First-principles data

HfTa2 [#194] by PBEsol + spin-orbit coupling → resistivity rise at 300 K 0.35 % per K, resistivity at 77 K 20 μΩ cm, resistivity of 8nm wire along best of three axes at 300 K 99 μΩ cm, current weighted mean free path at 300 K 1.5 nm, Drude lifetime at 300 K 5.6 fs, electronic thermal conductivity by Wiedemann Franz at 300 K 7.2 W/(m K)
C30H24N4 [P-1] by r2SCAN+rVV10 → formation energy 0.01 eV/atom
Ti4AlSi7 [#119] by r2SCAN → plasma frequency 2.52 eV, rms Fermi velocity 3.48 ×10⁵ m/s, resistivity times mean free path 29.3 ×10⁻¹⁶ Ω m², lowest plasma frequency 1.69 eV, highest plasma frequency 2.84 eV, resistivity times mean free path along best axis 23.4 ×10⁻¹⁶ Ω m²
Ba13Sn8Si6P22 [#121] by r2SCAN + spin-orbit coupling → r2SCAN gap with the coupling 1.09 eV
Pd5CuAu2 [#139] by r2SCAN → formation energy -0.08 eV/atom
FeNi3Ga2 [#164] by r2SCAN → plasma frequency 3.84 eV, rms Fermi velocity 3.38 ×10⁵ m/s, resistivity times mean free path 12.8 ×10⁻¹⁶ Ω m², lowest plasma frequency 3.01 eV, highest plasma frequency 4.19 eV, resistivity times mean free path along best axis 11.4 ×10⁻¹⁶ Ω m²
ScCuIn [#189] by r2SCAN → electrons per atom (filled shells, In 5p) 2.7, band centre from the Fermi level (filled shells, In 5p) -2.77 eV
Mo3S4 on SiGe(001) by r2SCAN → interface energy 0.77 J/m²
RbScGeSe3 [#11] by r2SCAN+rVV10 → shear modulus 18.8 GPa, Young's modulus 46.6 GPa, Poisson ratio 0.24, density 4.32 g/cm³, hydrostatic bulk modulus 29.2 GPa, universal anisotropy index 0.94
MgHfSb [#129] by LDA → density of states within about 0.2 eV of the Fermi level 0.273 states/eV per atom
LaHBrF [#166] by HSE06 → calculated band gap 5.20 eV
BiAl(BO3)2 [C2] by r2SCAN → electron density of states mass 0.85 m_e, effective density of conduction states at 300 K 2e+19 per cm³, distance to the next conduction band 1.55 eV, hole mass 2.7 m_e, hole density of states mass 2.9 m_e, effective density of valence states at 300 K 1.2e+20 per cm³